r²SCAN+U+rVV10 shifted to the HSE06 gap predicts that In$_{2}$MnZnBr$_{6}$ (space group P1) has a zero-frequency electronic refractive index of 2.00, a high-frequency dielectric constant of 4.01, a 589 nm refractive index of 2.08, a long-wavelength Δn of 0.021, a refractive-index anisotropy at 589 nm of 0.026 and an Abbe value of 17.
r²SCAN shifted to the HSE06 gap predicts that Zr$_{2}$Sr$_{3}$O$_{7}$ (space group I4/mmm) has a zero-frequency electronic refractive index of 1.93, a high-frequency dielectric constant of 3.73, a 589 nm refractive index of 1.97, a long-wavelength Δn of 0.028, a refractive-index anisotropy at 589 nm of 0.030 and an Abbe value of 38.
r²SCAN+rVV10 shifted to the HSE06 gap gives TlRbSiSeS$_{2}$ (space group C2/m) a zero-frequency electronic refractive index of 2.27, a high-frequency dielectric constant of 5.14, a 589 nm refractive index of 2.41, a long-wavelength Δn of 0.120, a refractive-index anisotropy at 589 nm of 0.155 and an Abbe value of 11.
r²SCAN+rVV10 shifted to the HSE06 gap gives Ga$_{2}$BaAs$_{2}$ (space group P2/m) a zero-frequency electronic refractive index of 3.52, a high-frequency dielectric constant of 12.4, a 589 nm refractive index of 4.40, a long-wavelength Δn of 0.133, a refractive-index anisotropy at 589 nm of 0.326 and an energy at which direct absorption first reaches 1 per micrometre of 0.95 eV.
r²SCAN shifted to the HSE06 gap gives ZrS (space group I41md) a zero-frequency electronic refractive index of 5.25, a high-frequency dielectric constant of 27.5, a 589 nm refractive index of 3.28, a long-wavelength Δn of 0.869, a refractive-index anisotropy at 589 nm of 0.663 and an energy at which direct absorption first reaches 1 per micrometre of 0.45 eV.
r²SCAN shifted to the HSE06 gap gives InZnRbO$_{3}$ (space group P2$_{1}$/m) a zero-frequency electronic refractive index of 1.83, a high-frequency dielectric constant of 3.34, a 589 nm refractive index of 1.88, a long-wavelength Δn of 0.100, a refractive-index anisotropy at 589 nm of 0.111 and an Abbe value of 18.
r²SCAN+rVV10 shifted to the HSE06 gap gives BiCa$_{4}$SbS (space group Cmcm) a zero-frequency electronic refractive index of 2.96, a high-frequency dielectric constant of 8.79, a 589 nm refractive index of 3.88, a long-wavelength Δn of 0.170, a refractive-index anisotropy at 589 nm of 0.557 and an energy at which direct absorption first reaches 1 per micrometre of 1.75 eV.
r²SCAN+U shifted to the HSE06 gap gives K$_{2}$CoCr$_{4}$O$_{14}$·2H$_{2}$O (space group P$\bar{1}$) a zero-frequency electronic refractive index of 2.00, a high-frequency dielectric constant of 3.99, a 589 nm refractive index of 2.11, a long-wavelength Δn of 0.131, a refractive-index anisotropy at 589 nm of 0.169 and an Abbe value of 10.